formula & space group & functional & mixing energy relative to AlN and BN in the P63mc structure [meV per atom] \\
\hline
hexagonal AlB3N4 & No. 186 & PET-OMat-S (machine-learned potential) & 220.8 \\